Simulation summary

With GGA-PBEsol, we obtain for Ga5AlN6 (Cmmm) (-2% (001) biaxial strain) a lowest optical phonon frequency at Γ (imaginary shown as negative) of 132.8 1/cm, an average high-frequency dielectric constant of 7.410 and a mean long-wavelength refractive index of 2.722.
Calculations on Bi2Sb4O8Te (P-1) with MACE-MPA-0 (machine-learned potential) yield a lowest optical phonon frequency at Γ (imaginary shown as negative) of 32.44 1/cm.
With HSE, we obtain for Lu4CS3 (I4/mmm) a lowest optical phonon frequency at Γ (imaginary shown as negative) of 74.99 1/cm.
With HSE, we obtain for MgCuAl (Imma) (at 20 GPa) a lowest optical phonon frequency at Γ (imaginary shown as negative) of 123.9 1/cm.
With r²SCAN+D4, we obtain for ordered K0.75Rb0.25I (Cmmm) a lowest optical phonon frequency at Γ (imaginary shown as negative) of 28.69 1/cm, an average high-frequency dielectric constant of 2.729 and a mean long-wavelength refractive index of 1.652.
With HSE, we obtain for BaGe2Te3 (P-3m1) a lowest optical phonon frequency at Γ (imaginary shown as negative) of -71.91 1/cm.
Calculations on C2H6N10O2 (P-1) with r²SCAN+D3(BJ) yield a lowest optical phonon frequency at Γ (imaginary shown as negative) of 65.53 1/cm.
Calculations on Ca2MgN2 (C2/m) (in the Ca2MnN2 lattice) with r²SCAN yield a lowest optical phonon frequency at Γ (imaginary shown as negative) of 153.3 1/cm.
With HSE, we obtain for Ti2Rh (I4/mmm) (uniaxial [001] strain of -2%) a lowest optical phonon frequency at Γ (imaginary shown as negative) of 181.0 1/cm.
With MACE-MPA-0 (machine-learned potential), we obtain for ReAg8 (I4/mmm) a lowest optical phonon frequency at Γ (imaginary shown as negative) of 77.68 1/cm.
With PET-OMat-S (machine-learned potential), we obtain for YScTe (P4/nmm) a lowest optical phonon frequency at Γ (imaginary shown as negative) of 80.20 1/cm.
Calculations on BaSr2AlO (P4/mmm) with GGA-PBEsol yield a lowest optical phonon frequency at Γ (imaginary shown as negative) of 63.42 1/cm.